* tetragonal BaAu₂ZnSn (I-4m2): r2SCAN meta-GGA average Bader volume of Ba 26.7 Å3, average Bader volume of Au 28.2 Å3, average Bader volume of Zn 17.0 Å3, average Bader volume of Sn 23.2 Å3
* cubic ZrMnRhGe (F-43m): PET-OMat-S+D3(BJ) (machine-learned potential) (remark: without LO-TO splitting) highest phonon wavenumber at q = 0 (without LO–TO splitting) 236 cm⁻¹
* cubic Sc₆Ni₈Rh₈Si₇ (1 1 1) surface (Fm-3m), spin-unpolarized: r2SCAN meta-GGA γ_surf 1.9 J m-2
* orthorhombic PtCo₅Al₆ (Cmmm): DFT (PBEsol) atomic volume 12 Å3/atom